Simulation summary

lithium plutonium niobium nitride LiPuNb$_2$N$_4$ (P2/m) by r²SCAN → unsigned on-site spin magnetic moment (Pu, w/ SOC) 3.67 Bohr magnetons
HfTi4Te8 (C2) by r2SCAN+rVV10 → magnetic moment per atom 0.25 μB per atom